First-principles data

CsY5Te8 [C2/m] / r2SCAN+rVV10 / mean net atomic charge of Cs from Bader analysis 0.83 e / mean net atomic charge of Y from Bader analysis 1.85 e / mean net atomic charge of Te from Bader analysis -1.26 e